1. Ba2 O6 Ta1 Ti1 (space group P4/mmm): PBEsol softest optical mode frequency at q = 0 (negative if unstable) 98.62 cm⁻¹, average linear CTE at 300 K 7.668 10⁻⁶/K, macroscopic Grüneisen parameter at 300 K 1.618, molar heat capacity at constant pressure and 300 K 207.2 J/(mol K), entropy at 298.15 K 222.5 J/(mol K)
2. Cu2 Ga1 Sr1 (space group R3̄m): r²SCAN heat capacity at 50 K and constant volume 40.4 J/(mol K), heat capacity at 100 K and constant volume 73.6 J/(mol K), heat capacity at 200 K and constant volume 91.6 J/(mol K), heat capacity at 298 K and constant volume 96.0 J/(mol K), heat capacity at 600 K and constant volume 98.8 J/(mol K), heat capacity at 1000 K and constant volume 99.6 J/(mol K)